DFT results

DFT-PBEsol predicts that MgSe2Sn3Te2 (R3m) has a density of 6.008 g/cm³, a mean distance to the nearest neighbour of 2.954 Å, a lattice constant a of 4.268 Å, a lattice constant c of 41.72 Å and a mean distance from the Sn site to its 6 nearest neighbours of 3.058 Å.

DFT-r2SCAN gives the copper magnesium rhodium fluoride CuMgRhF6 (P42nm) (at 300 kelvin) a lattice thermal conductivity of 3.1 W/(m K), an isotopically pure lattice thermal conductivity of 3.1 W/(m K), a lattice thermal conductivity in 100 nm grains of 2.6 W/(m K), a lattice thermal diffusivity of 1.0 mm²/s, an isochoric heat capacity of 2.99 MJ/(m³ K) and a heat capacity weighted anharmonic linewidth percent of frequency of 3.6.

DFT-r2SCAN predicts that a (100) slab of scandium palladium germanide Sc6Pd5Ge (Immm) (terminated by Sc6Pd5Ge over Sc6Pd5Ge) has a work function of 3.69 eV.

DFT-r2SCAN predicts that Kurrol's salt (NaO3P) (P21/c) has a calculated band gap of 5.91 eV.

DFT-r2SCAN predicts that YScRuPt (F-43m) has a states at the Fermi level of 0.34 per eV per atom.

MACE-MPA-0 (machine-learned potential) predicts that Ti3MoIr2 (Cmmm) (+1% biaxial strain in the (001) plane, other dimensions held) has a lowest optical phonon at the zone centre (negative if imaginary) of 82.22 cm⁻¹.

DFT-HSE06 gives a V_Se center in Mg4SSe2Te (P-4m2) a transition level above valence band (+2/0) of 1.30 eV and a transition level below conduction band (+2/0) of 1.56 eV.

r2SCAN+rVV10 gives the rubidium cerium telluride Rb2Ce2Te5 (Cmce) a volume of 36.1 Å³/atom.

optB86b-vdW predicts that the bismuth telluride BiTe2 (P-3m1) has a formation energy of -0.09 eV/atom.

r2SCAN+rVV10 shifted to the HSE06 gap predicts that C6H9CdCl2N3S (P-1) has an onset of direct absorption at 1 per μm of 4.27 eV, a calculated onset above band gap of 0.06 eV, an onset of direct absorption at 10 per μm of 4.28 eV, a direct absorption at 589 nm of 0.00 per μm and an efficiency of an ideal solar cell 0.5 μm thick by direct absorption of 0.0 %.

DFT-r2SCAN gives the silver gallium aluminum selenide Ag3Ga2AlSe6 (I-4) an energy above hull of 0.0 meV/atom, a cohesive energy of 3.36 eV/atom and a density of 5.38 g/cm³.

r2SCAN + spin-orbit coupling gives holes in magnesium mercury zinc sulfide MgHgZn2S4 (I-42m) a Seebeck coefficient at 300 K (doping 1e+18 per cm³) of 590 μV/K, a Seebeck coefficient at 300 K (doping 1e+19 per cm³) of 394 μV/K, a Seebeck coefficient at 300 K (doping 1e+20 per cm³) of 211 μV/K and a Seebeck coefficient at 300 K (doping 1e+21 per cm³) of 83 μV/K.

r2SCAN+rVV10 predicts that amorphous Si78Al22 oxynitride with 76% N (remark: a learned potential made the glass) has a density of 2.99 g/cm³.

DFT-r2SCAN predicts that Heusler Pd2ScSn (Fm-3m) has a shear modulus of 37.6 GPa, a Young's modulus of 103 GPa, a Poisson ratio of 0.37, a density of 8.94 g/cm³, a hydrostatic bulk modulus of 137 GPa and a universal anisotropy index of 2.5.

DFT-r2SCAN predicts that the gadolinium bismuth oxide GdBiO3 (Cm) has a largest spin moment within a sphere of 6.84 μB and a best other order less best altermagnet of -0.3 meV per magnetic atom.

r2SCAN+rVV10 shifted to the HSE06 gap gives CsTlBr3 (R-3) a refractive index at long wavelengths of 2.28, an electronic permittivity of 5.20, a refractive index at 589 nm of 1.29, a birefringence at long wavelengths of 0.105, a birefringence at 589 nm of 0.260 and an onset of direct absorption at 1 per μm of 1.65 eV.

DFT-PBEsol gives Be4Mg3Se2Te5 (R3m) an elastic Debye temperature of 256.4 K.

DFT-r2SCAN gives C2EuN2O2 (R3c) an electron effective mass of 3.60 m_e.

DFT-r2SCAN predicts that AsAu2Ba4P (P2/m) has a lattice constant a of 8.107 Å, a lattice constant b of 4.760 Å, a lattice constant c of 8.247 Å, a density of 5.819 g/cm³, a mean distance to the nearest neighbour of 3.278 Å and a β of the conventional cell of 109.8 °.

DFT-HSE06 gives a H_i center in AsMg2P3Si2 (C2) a transition level above valence band (+1/-1) of 1.45 eV and a transition level below conduction band (+1/-1) of 0.48 eV.

DFT-r2SCAN gives the La-Co-In compound La5CoIn (P4/mmm) a resistivity times mean free path along worst axis of 27.5 ×10⁻¹⁶ Ω m².

DFT-r2SCAN gives the barium ruthenium fluoride Ba2RuF8 (C2/m) an energy above hull of 36 meV/atom, a cohesive energy of 4.81 eV/atom and a density of 4.43 g/cm³.

DFT-r2SCAN gives the Ti-Ta-Ru compound TiTa2Ru3 (P4/mmm) an absorption of a small sphere in water (400 to 700 nm) of 7.1 μm²/μm³ and an absorption of a small sphere in water (700 to 1350 nm) of 6.0 μm²/μm³.

DFT-r2SCAN predicts that Be2N3P (Cmc21) (at 300 kelvin) has a lattice thermal conductivity of 110 W/(m K), an isotopically pure lattice thermal conductivity of 110 W/(m K), a lattice thermal conductivity in 100 nm grains of 50 W/(m K), a lattice thermal diffusivity of 44 mm²/s, an isochoric heat capacity of 2.59 MJ/(m³ K) and a heat capacity weighted anharmonic linewidth percent of frequency of 0.20.

r2SCAN+U+rVV10 gives the zirconium vanadium bromide ZrVBr6 (P-31m) an energy above hull of 17 meV/atom and a density of 4.28 g/cm³.

DFT-HSE06 predicts that the gold titanium fluoride AuTiF6 (P-1) has a sizes of the largest moments within atomic spheres (Au) of 0.64 μB.

DFT-r2SCAN predicts that the cesium rubidium silver arsenide CsRb2Ag3As2 (R-3m) (-1.5% isotropic strain within the (0001) plane) has an electron effective mass of 0.30 m_e.

DFT-PBEsol gives RbMgSb (P4/nmm) (at 0.5 GPa) a volume of 32.5 Å³/atom.

r2SCAN+rVV10 gives CdMgSeTe (R3m) a mean on site force constant (Mg) of 77 N/m, a mean on site force constant (Cd) of 92 N/m, a mean on site force constant (Te) of 116 N/m and a mean on site force constant (Se) of 97 N/m.

SevenNet-0 (machine-learned potential) gives the iron aluminum germanide FeAlGe (P4/nmm) an elastic constant C44 of 17.71 GPa, a Poisson's ratio (Hill average) of 0.391, a longitudinal speed of sound in a polycrystal of 5.101 km/s, a transverse speed of sound in a polycrystal of 2.161 km/s and an elastic Debye temperature of 298.0 K.

r2SCAN+rVV10 predicts that the yttrium scandium antimonide Y3ScSb2 (Immm) has a mean Bader basin volume (Y) of 19.6 Å³, a mean Bader basin volume (Sc) of 18.5 Å³ and a mean Bader basin volume (Sb) of 41.9 Å³.

DFT-r2SCAN predicts that the zirconium copper germanide Zr2CuGe (P21/m) has an elastic constant (C44) of 104 GPa, an elastic constant (C55) of 61.3 GPa, an elastic constant (C66) of 82.1 GPa, an elastic constant (C15) of 5.6 GPa, an elastic constant (C25) of -13.0 GPa and an elastic constant (C35) of 24.4 GPa.